Calculated properties

a test of r²SCAN's magnetic order (no splitting calculated) predicts that Ba2IrO5 (Pnma) (remark: not an altermagnet) has a mean AM spin splitting at the HSE06 level of 0.000 eV.